Computed values

[DFT (r2SCAN)] LiPbP3O9 (space group P-1, No. 2): isochoric heat capacity C_V at T = 50 K = 49 J/(mol K), isochoric heat capacity C_V at T = 100 K = 102 J/(mol K), isochoric heat capacity C_V at T = 200 K = 179 J/(mol K), isochoric heat capacity C_V at T = 298 K = 227 J/(mol K), isochoric heat capacity C_V at T = 600 K = 300 J/(mol K), isochoric heat capacity C_V at T = 1000 K = 328 J/(mol K)
[DFT (r2SCAN)] Zr4SiC2S (space group P-6m2, No. 187): energy above the convex hull = 95 meV/atom, E_coh = 6.88 eV/atom, total DOS at the Fermi energy = 0.41 per eV per atom, band-structure Sommerfeld coefficient γ_band = 7.76 mJ/(mol K²), crystal density = 5.87 g/cm³
[r²SCAN+rVV10] Ba3GaAs (space group C2/m, No. 12): energy above the convex hull = 84 meV/atom, E_coh = 3.36 eV/atom, total DOS at the Fermi energy = 0.21 per eV per atom, band-structure Sommerfeld coefficient γ_band = 2.50 mJ/(mol K²), crystal density = 4.94 g/cm³
[PBEsol+DMFT] Sc2CrNi9 (space group P4/mmm, No. 123), +1.5% uniaxial strain along [001], other dimensions held: electronic specific-heat coefficient γ = 54.07 mJ/(mol K²)
[PBEsol+DMFT] Zr4Nb4Al3Ga (space group Amm2, No. 38): electronic specific-heat coefficient γ = 27.08 mJ/(mol K²)
[DFT (r2SCAN)] Ba3Pd4P4 (space group Pmmm, No. 47): energy above the convex hull = 28 meV/atom, E_coh = 4.26 eV/atom, total DOS at the Fermi energy = 0.29 per eV per atom, band-structure Sommerfeld coefficient γ_band = 7.6 mJ/(mol K²), crystal density = 6.70 g/cm³
[DFT (r2SCAN)] L12 Pt3Pb: energy above the convex hull = 36 meV/atom, E_coh = 5.08 eV/atom, total DOS at the Fermi energy = 0.29 per eV per atom, band-structure Sommerfeld coefficient γ_band = 2.76 mJ/(mol K²), crystal density = 19.19 g/cm³, ΔE_f with SOC = -0.045 eV/atom
[DFT (r2SCAN)] AgAuSn4 (space group I-4m2, No. 119): energy above the convex hull = 152 meV/atom, E_coh = 3.12 eV/atom, total DOS at the Fermi energy = 0.44 per eV per atom, band-structure Sommerfeld coefficient γ_band = 6.24 mJ/(mol K²), crystal density = 8.91 g/cm³, ΔE_f with SOC = 0.106 eV/atom